At the r2SCAN+U level, Co4OCl6 (space group F-43m) shows a formation energy of -1.02 eV per atom. According to r2SCAN, Ni₅Cu₄O₉ (space group C2/m) has a formation energy of -0.97 eV per atom.